tetragonal VRuCoIn (P4mm, #99) / PBEsol / elastic stiffness coefficient c12: 135.1 GPa / elastic stiffness coefficient c13: 159.8 GPa / elastic stiffness coefficient c33: 229.8 GPa / elastic stiffness coefficient c44: 88.45 GPa / maximum atom-resolved spin moment: 0.809 Bohr magnetons / Poisson's ratio (Voigt–Reuss–Hill average): 0.325